Computed values

Within r2SCAN+rVV10, KSeH (space group No. 160) is found to have an energy above the hull (EAH) of 0.0 meV atom⁻¹, a cohesive energy (E_coh) of 2.81 eV/atom and a density of 2.65 g/cm³.

Ag₃WCl₈ (space group No. 21) was studied in r2SCAN+U+rVV10, where its energy above the hull (EAH) equals 55 meV atom⁻¹ and its density equals 4.33 g/cm³.

Within r2SCAN+rVV10, SbPOF₈ (space group No. 14) is found to have an energy above the hull (EAH) of 0.0 meV atom⁻¹, a cohesive energy (E_coh) of 4.06 eV/atom, a density of 3.44 g/cm³ and a heat of formation with spin-orbit effects included of -2.579 eV/atom.

Within r2SCAN meta-GGA, Rb₂CaPuO₆ (space group No. 225) is found to have an energy above the hull (EAH) of 44 meV atom⁻¹, a cohesive energy (E_coh) of 4.73 eV/atom, a density of 5.68 g/cm³ and a heat of formation with spin-orbit effects included of -2.420 eV/atom.